Formula, Symmetry, Functional, Remark, Result
Hf2ZrTiO8, "Cmm2, No. 35", PBE, -, volume of the unit cell 294.6 Å³; number of formula units Z 2
Ru2SiB2, "I4/mmm, No. 139", r²SCAN, -, volume of the unit cell (10 atoms) 105.8 Å³; volume per atom 10.58 Å³
CdHfN2, I-42d, PBEsol, -, volume of the unit cell 244.2 Å³; number of formula units Z 4
ordered Ba0.5Sr0.5O2, "Cmmm, No. 65", SevenNet-l3i5+D3(BJ) (machine-learned potential), -, volume of the unit cell (12 atoms) 186.6 Å³; volume per atom 15.55 Å³
Rh4Bi4Se3S, "R3, No. 146", PBEsol, -, volume of the unit cell (hexagonal axes) 729.3 Å³; number of formula units Z 3; volume per atom 20.26 Å³
K2Ca3F8, "C2/m, No. 12", r²SCAN, -, volume of the unit cell 485.9 Å³; number of atoms in the cell 26
Rb2CuCrS4, Fddd, r2SCAN+rVV10, -, volume of the unit cell 1636 Å³; number of formula units Z 8
NbAgIrCu, "Pmmm, No. 47", r²SCAN, -, volume of the unit cell (Z = 1) 61.52 Å³
BiSbSeTe2, R3m, SevenNet-0+D3(BJ) (machine-learned potential), -, "volume of the unit cell (hexagonal axes, Z = 3) 462.9 Å³; volume per atom 30.86 Å³"
InGa2B2As5, "R3m, No. 160", r2SCAN+D3(BJ), -, volume of the unit cell (hexagonal axes) 595.8 Å³; number of atoms in the cell 30
BiScO4, I41md, r2SCAN+rVV10, -, volume of the unit cell 308.9 Å³; number of formula units Z 4
fluorite-type MgF2, -, RPBE, -, volume of the unit cell 129.5 Å³; number of formula units Z 4; volume per atom 10.79 Å³
V9W2, "C2/m, No. 12", PBEsol, -, volume of the unit cell 297.5 Å³; number of formula units Z 2
NbMo, "Pm-3m, No. 221", rSCAN, -, volume of the unit cell 33.21 Å³; number of formula units Z 1
Fe2Ga2Ge, "C2/m, No. 12", r²SCAN, not the ground state, volume of the unit cell 148.2 Å³; number of formula units Z 2
cubic antiperovskite Sr3PbN, -, r²SCAN, -, volume of the unit cell (5 atoms) 145.1 Å³